We ran PET-OMat-S (machine-learned potential) on Sc3Ga (space group I4/mmm) and found that its cell volume (Z = 2) is 170.7 Å³. We ran DFT-r2SCAN on ZnCuHf2 (space group Fm-3m) and found that its cell volume (Z = 4) is 276.6 Å³ and its volume per atom is 17.29 Å³. We ran DFT-PBEsol on CuIr4 (space group I4/m) and found that its cell volume (10 atoms) is 136.0 Å³. We ran DFT-r2SCAN on lime (calcium oxide) and found that its cell volume (Z = 4) is 111.2 Å³. We ran DFT-HSE06 on PbSr2 (space group P63/mmc) and found that its cell volume (6 atoms) is 224.8 Å³. When ZnBaCl4 (space group Pnna) is calculated with r2SCANh, the cell volume is 691.4 Å³ and the number of atoms in the cell is 24. We ran SevenNet-l3i5+D3(BJ) (machine-learned potential) on MgCdHf2O6 (space group R3) and found that its cell volume (hexagonal axes, 30 atoms) is 368.8 Å³. When Bi3Te4 (space group C2/m) is calculated with r2SCAN+rVV10, the cell volume (Z = 2) is 514.9 Å³. When CoFeB2 (space group I-4m2) is calculated with PET-OMat-S (machine-learned potential), the cell volume (16 atoms) is 126.5 Å³. We ran r2SCAN+rVV10 on Zr2Sr3O7 (space group Cmc21) and found that its cell volume is 704.2 Å³, its number of atoms in the cell is 48 and its volume per atom is 14.67 Å³. When Fe5Ti (space group Cmmm) is calculated with DFT-r2SCAN, the cell volume is 145.9 Å³ and the number of atoms in the cell is 12. We ran DFT-r2SCAN on YbPd3B2 (space group P6/mmm) and found that its cell volume (6 atoms) is 81.55 Å³. We ran DFT-r2SCAN on Ir2Ca2Sb (space group C2/c) and found that its cell volume (Z = 4) is 440.8 Å³. We ran DFT-r2SCAN on Mg4InSn3 (space group Pmmm) and found that its cell volume is 186.1 Å³ and its number of formula units Z is 1. We ran MACE-MPA-0 (machine-learned potential) on HfZr2Co9 (space group R-3m) and found that its cell volume (hexagonal axes) is 480.1 Å³ and its number of formula units Z is 3. We ran DFT-r2SCAN on HfTi2RuO8 (space group Pm) and found that its cell volume is 132.3 Å³, its number of formula units Z is 1 and its volume per atom is 11.02 Å³.